Simulation summary

We ran r2SCAN meta-GGA on amorphous Zr50N35Ta10Si5 (remark: a learned potential made the glass) and found that its Kubo-Greenwood resistivity at 300 K is 280 μΩ cm.
We ran r2SCAN meta-GGA on amorphous N40Si36W24 (remark: a learned potential made the glass; the alloy has partly unmixed) and found that its Kubo-Greenwood resistivity at 300 K is 1300 μΩ cm.